1. amorphous Zn56In44 oxide: r2SCAN+rVV10 (remark: a learned potential made the glass) density ρ 6.233 g/cm^3, E-modulus 98.715 GPa, average cation CN 4.776, average bond length 2.074 Å, formation energy -1.640 eV atom⁻¹
2. a-Al$_{0.56}$Ti$_{0.38}$Si$_{0.06}$O$_{1.72}$: r2SCAN+rVV10 (remark: a learned potential made the glass) density ρ 3.485 g/cm^3, E-modulus 143.537 GPa, average cation CN 5.000, average bond length 1.858 Å, formation energy -3.230 eV atom⁻¹
3. Y$_{4}$Ir$_{7}$Ge$_{6}$ (Im$\bar{3}$m): r2SCAN density ρ 12.15 g/cm^3, formation energy with respect to competing phases -71 meV/atom, cohesive energy 6.21 eV atom⁻¹, total DOS at the Fermi energy 0.30 per eV per atom
4. Pb$_{2}$H$_{3}$I (P$\bar{3}$m1): r2SCAN density ρ 7.711 g/cm^3, mean nearest-neighbour distance 2.474 Å, a-axis lattice constant 4.221 Å, c-axis lattice parameter 7.597 Å, ⟨d$_{NN}$⟩ (I site, 14-fold coordination) 3.665 Å
5. BaInBi (P3m1): r2SCAN+rVV10 density ρ 6.87 g/cm^3, formation energy with respect to competing phases 48 meV/atom, cohesive energy 3.24 eV atom⁻¹
6. Y$_{2}$Cu$_{3}$As$_{4}$ (P4/nmm): r2SCAN+rVV10 density ρ 6.97 g/cm^3, formation energy with respect to competing phases 9 meV/atom, cohesive energy 4.54 eV atom⁻¹, total DOS at the Fermi energy 0.18 per eV per atom
7. W$_{3}$C$_{2}$ (Amm2): r2SCAN density ρ 16.51 g/cm^3, formation energy with respect to competing phases 65 meV/atom, cohesive energy 7.90 eV atom⁻¹, total DOS at the Fermi energy 0.20 per eV per atom
8. Zr$_{2}$Sn$_{3}$PtSe$_{6}$Te$_{6}$ (Cm): rVV10 density ρ 6.397 g/cm^3, mean nearest-neighbour distance 2.806 Å, a-axis lattice constant 37.63 Å, b-axis lattice constant 3.998 Å, c-axis lattice parameter 6.922 Å, lattice angle β of the conventional cell 100.4 °
9. O'3-NaNiO$_{2}$: r2SCAN density ρ 4.83 g/cm^3, formation energy with respect to competing phases -24 meV/atom, cohesive energy 4.26 eV atom⁻¹; vs experiment: density = 4.72 g/cm³ (monoclinic low-temperature form)
10. CrSiTeO$_{8}$ (P2$_{1}$/c): r2SCAN+rVV10 density ρ 3.63 g/cm^3, formation energy with respect to competing phases 58 meV/atom, cohesive energy 4.85 eV atom⁻¹
11. amorphous Ge48Se32S20: r2SCAN+rVV10 (remark: a learned potential made the glass) density ρ 4.32 g/cm^3
12. BaNi$_{2}$Cu$_{2}$Au$_{2}$ZnSn$_{2}$ (P2$_{1}$/m): r2SCAN density ρ 9.57 g/cm^3, formation energy with respect to competing phases 78 meV/atom, cohesive energy 3.70 eV atom⁻¹, total DOS at the Fermi energy 0.47 per eV per atom
13. ZnCdHg$_{2}$SeS$_{2}$Te (Pm): r2SCAN density ρ 6.497 g/cm^3, mean nearest-neighbour distance 2.527 Å, a-axis lattice constant 7.035 Å, b-axis lattice constant 4.219 Å, c-axis lattice parameter 7.316 Å, lattice angle β of the conventional cell 90.10 °
14. BiGeTe$_{3}$ (P$\bar{3}$1m): optB86b-vdW density ρ 6.54 g/cm^3, formation energy with respect to competing phases 12 meV/atom, total DOS at the Fermi energy 0.01 per eV per atom
15. AlHf2O3 (Pmmn): r2SCAN density ρ 8.92 g/cm^3, formation energy with respect to competing phases 224 meV/atom, cohesive energy 6.90 eV atom⁻¹, total DOS at the Fermi energy 0.16 per eV per atom
16. amorphous Ni$_{0.66}$B$_{0.15}$P$_{0.11}$Si$_{0.08}$ alloy: r2SCAN (remark: a learned potential made the glass) density ρ 7.466 g/cm^3, CN_avg 11.127, average bond length 2.386 Å, formation energy -0.301 eV atom⁻¹
17. a-Ta$_{0.55}$Ge$_{0.4}$Zn$_{0.05}$O$_{2.23}$: r2SCAN+rVV10 (remark: a learned potential made the glass) density ρ 6.077 g/cm^3, E-modulus 67.616 GPa, average cation CN 4.924, average bond length 1.885 Å, formation energy -2.484 eV atom⁻¹
18. Mn10Zn2C5 (C2/m): r2SCAN density ρ 6.59 g/cm^3, formation energy with respect to competing phases 44 meV/atom, cohesive energy 4.36 eV atom⁻¹, total DOS at the Fermi energy 0.44 per eV per atom
19. amorphous Ge34Sb30Te36: r2SCAN+rVV10 (remark: a learned potential made the glass) density ρ 5.694 g/cm^3, E-modulus 30.944 GPa, CN_avg 3.090, average bond length 2.734 Å, formation energy 0.089 eV atom⁻¹
20. Eu$_{3}$IrO$_{7}$ (Cmcm): r2SCAN density ρ 8.61 g/cm^3
21. a-In$_{0.46}$Sn$_{0.27}$Ga$_{0.14}$Zn$_{0.13}$O$_{1.57}$: r2SCAN+rVV10 (remark: a learned potential made the glass) density ρ 6.504 g/cm^3, E-modulus 115.196 GPa, average cation CN 5.464, average bond length 2.087 Å, formation energy -1.784 eV atom⁻¹
22. amorphous Fe$_{0.77}$Si$_{0.12}$Zr$_{0.11}$ alloy: r2SCAN (remark: a learned potential made the glass) density ρ 7.130 g/cm^3, formation energy -0.042 eV atom⁻¹
23. Y3Ir (Pnma): r2SCAN density ρ 7.01 g/cm^3, formation energy with respect to competing phases 2 meV/atom, cohesive energy 5.47 eV atom⁻¹, total DOS at the Fermi energy 0.98 per eV per atom
24. Hf$_{2}$Te (C2/m), without spin polarization: r2SCAN density ρ 11.10 g/cm^3, cohesive energy 5.57 eV atom⁻¹, total DOS at the Fermi energy 0.414 per eV per atom